Ti3NbAl8 (Cm)
functional: DFT-r2SCAN
cell volume V (24 atoms): 378.5 Å³

La6CdInC2 (P4/mmm, tetragonal)
functional: DFT-PBEsol
unit cell volume: 275.0 Å³
number of atoms in the cell: 10

Gd5NiBi3 (P63/mcm)
functional: PBE+U
volume of the conventional unit cell (Z = 2): 502.7 Å³

γ-disodium tetrafluoroberyllate
functional: DFT-r2SCAN
cell volume (28 atoms): 343.3 Å³
volume per atom: 12.26 Å³

Ti2TaN3 (Immm, orthorhombic)
functional: DFT-PBE
unit cell volume (12 atoms): 120.1 Å³
volume per atom: 10.01 Å³

AgHg2GaSe2S2 (P1, triclinic)
functional: DFT-r2SCAN
volume of the conventional unit cell (16 atoms): 406.5 Å³
volume per atom: 25.41 Å³

UNi5 (F-43m)
functional: r2SCAN+SOC
volume of the conventional unit cell: 300.0 Å³
number of atoms in the cell: 24
volume per atom: 12.50 Å³

paraelectric lithium metaniobate
functional: DFT-PBE
unit cell volume (hexagonal axes, Z = 6): 325.5 Å³

TaNbO2I4 (Cm)
functional: MACE-MPA-0+D3(BJ) (machine-learned potential)
unit cell volume: 438.2 Å³
number of formula units Z: 2

pseudo-hollandite TlCr5Se8
functional: HSEsol
unit-cell volume (Z = 2): 586.6 Å³

ordered LuGaSi0.5Ge1.5O7 (C2/m, monoclinic)
functional: DFT-r2SCAN
cell volume: 436.0 Å³
number of atoms in the cell: 44

BaCa2O3 (Immm)
functional: DFT-HSE06
cell volume: 202.7 Å³
number of formula units Z: 2

LaYCu2Si2 (P-3m1, trigonal)
functional: r2SCAN+D3(BJ)-ATM
conventional cell volume (6 atoms): 118.3 Å³

Ba3Zr3In2N2 (P-4m2, tetragonal)
functional: DFT-PBEsol
unit-cell volume: 242.2 Å³
number of atoms in the cell: 10

LuS2 (C2/m, monoclinic)
functional: MACE-MPA-0 (machine-learned potential)
unit cell volume: 262.3 Å³
number of formula units Z: 4

dicesium manganese tetrachloride (Cs2MnCl4) (I4/mmm, tetragonal)
functional: r2SCAN+U
unit-cell volume: 451.6 Å³
number of formula units Z: 2

niobium(IV) oxide (NbO2) (I41/amd, tetragonal)
functional: DFT-PBE
volume of the conventional unit cell (Z = 4): 144.2 Å³

cadmium metatitanate (CdTiO3) (R32, rhombohedral)
functional: DFT-PBE
unit cell volume (hexagonal axes): 367.6 Å³
number of formula units Z: 6

chromous fluoride (CrF2) (Pbcn, orthorhombic)
functional: r2SCAN+U
unit cell volume: 153.5 Å³
number of atoms in the cell: 12
volume per atom: 12.79 Å³

Sr2TiTaO5S (P4mm, tetragonal)
functional: DFT-r2SCAN
volume of the conventional unit cell: 144.9 Å³
number of atoms in the cell: 10

CsCl-type MgAu
functional: DFT-r2SCAN
cell volume V: 34.86 Å³
number of formula units Z: 1

Al2In2N2PAs (Pmm2)
functional: DFT-HSE06
unit cell volume (Z = 1): 141.4 Å³

Hg2B2F7 (P-1, triclinic)
functional: r2SCAN+rVV10
volume of the unit cell: 161.3 Å³
number of formula units Z: 1

perovskite-type GdRh3B
functional: DFT-r2SCAN
volume of the conventional unit cell: 73.70 Å³
number of atoms in the cell: 5